Within r2SCAN+U, SrNp4O12 (C2/m) is found to have a V_zz(Sr) of 5.43 ×10²¹ V/m², an asymmetry parameter η of the Sr EFG tensor of 0.50, a Sr NQCC (absolute value) of 40.1 MHz and a highest pure quadrupole resonance frequency of strontium of 6.54 MHz.